{"formula": "CuLi2Sb", "sg": "F-43m, No. 216", "xc": "r2SCAN", "powder d [pm/V]": 118, "largest d with pump and harmonic polarised alike [pm/V]": 161, "refractive index": 3.826, "Miller ratio [pm/V]": 0.046}
{"formula": "PbF4(001) covered by WN(10-10)", "xc": "r2SCAN+rVV10", "shortest distance across [Å]": 1.82, "interface dipole [eV]": -3.32}
{"formula": "InNiPt2", "sg": "P4/mmm, No. 123", "xc": "r2SCAN", "bulk modulus [GPa]": 199}
{"formula": "NaLuBi2O6", "sg": "R3", "xc": "PBEsol", "bulk modulus [GPa]": 102}